Calculated properties

Task: estimate the HSE06 + SOC result for conduction-band electrons in ordered Cd0.25Zn0.75Se [P-4m2, #115].
Answer: absolute Seebeck coefficient S(T = 300 K) at doping level N = 1e+18 cm⁻³ -237 μV/K, absolute Seebeck coefficient S(T = 300 K) at doping level N = 1e+19 cm⁻³ -84 μV/K and absolute Seebeck coefficient S(T = 300 K) at doping level N = 1e+20 cm⁻³ -22 μV/K

Task: estimate the HSE06 + SOC result for electrons in ZrNiSi [Pnma].
Answer: absolute Seebeck coefficient S(T = 300 K) at doping level N = 1e+18 cm⁻³ -25 μV/K, absolute Seebeck coefficient S(T = 300 K) at doping level N = 1e+19 cm⁻³ -25 μV/K, absolute Seebeck coefficient S(T = 300 K) at doping level N = 1e+20 cm⁻³ -24 μV/K and absolute Seebeck coefficient S(T = 300 K) at doping level N = 1e+21 cm⁻³ -45 μV/K

Task: estimate the HSE06 + SOC result for holes in HfOS [P2_13, #198].
Answer: absolute Seebeck coefficient S(T = 300 K) at doping level N = 1e+18 cm⁻³ 541 μV/K, absolute Seebeck coefficient S(T = 300 K) at doping level N = 1e+19 cm⁻³ 344 μV/K, absolute Seebeck coefficient S(T = 300 K) at doping level N = 1e+20 cm⁻³ 161 μV/K and absolute Seebeck coefficient S(T = 300 K) at doping level N = 1e+21 cm⁻³ 52 μV/K

Q: What does HSE06 + SOC give for conduction-band electrons in Y3Ag3SnS8 [R-3m, #166]?
A: The absolute Seebeck coefficient S(T = 300 K) at doping level N = 1e+18 cm⁻³ is -414 μV/K, the absolute Seebeck coefficient S(T = 300 K) at doping level N = 1e+19 cm⁻³ is -224 μV/K and the absolute Seebeck coefficient S(T = 300 K) at doping level N = 1e+20 cm⁻³ is -88 μV/K.